Simulation summary

Calculations on a (110)-oriented surface of Zn2Ge3O8 (P4332) (outermost layer a half-occupied layer of Ge2O4, subsurface 2 O, from the bulk band edges) with r2SCAN yield a surface ionization energy of 8.34 eV.